{"formula": "Al2 Ge2 Mg1 O8", "sg": "No. 2", "xc": "r2SCAN+rVV10", "unit cell volume [Å³]": 657.8, "number of atoms in the cell": 52}
{"formula": "lanthanum scandate (LaScO3)", "sg": "No. 156", "xc": "DFT (r2SCAN)", "volume of the conventional unit cell [Å³]": 69.44, "number of atoms in the cell": 5}
{"formula": "tetragonal BaCu2S2", "xc": "rSCAN", "cell volume V [Å³]": 192.4, "number of formula units Z": 2}
{"formula": "In1 N1 Ti2", "sg": "No. 160", "xc": "DFT (PBEsol)", "volume of the conventional unit cell (hexagonal axes) [Å³]": 168.3, "number of formula units Z": 3}
{"formula": "Al4 Mn1 Ni5", "sg": "No. 123", "xc": "MACE-MPA-0 (machine-learned potential)", "unit cell volume (Z = 1) [Å³]": 121.4, "volume per atom [Å³]": 12.14}
{"formula": "Mo2S3Te", "sg": "C2/m", "xc": "r2SCAN+D3(BJ)", "unit cell volume [Å³]": 478.9, "number of formula units Z": 4}
{"formula": "Cu1 La1 Se2", "sg": "No. 12", "xc": "PET-OMAD-S (machine-learned potential)", "conventional cell volume [Å³]": 399.3, "number of formula units Z": 4, "volume per atom [Å³]": 24.96}
{"formula": "In1 La1 O1", "sg": "No. 129", "xc": "r2SCAN+rVV10", "unit cell volume (6 atoms) [Å³]": 141.3}
{"formula": "MnPt2Sn", "sg": "Fm-3m", "xc": "PET-OMat-S (machine-learned potential)", "volume of the unit cell [Å³]": 268.0, "number of atoms in the cell": 16}
{"formula": "Ag1 Ga2 La8", "sg": "No. 12", "xc": "DFT (r2SCAN)", "unit cell volume (22 atoms) [Å³]": 691.0, "volume per atom [Å³]": 31.41}
{"formula": "ordered Hf0.25Zr0.75S0.25Se1.75", "sg": "No. 156", "xc": "HSE06+D3(BJ)", "unit cell volume (12 atoms) [Å³]": 280.2}
{"formula": "Ni3Hg2Ga", "sg": "P4/mmm", "xc": "DFT (PBE)", "volume of the conventional unit cell [Å³]": 88.19, "number of formula units Z": 1}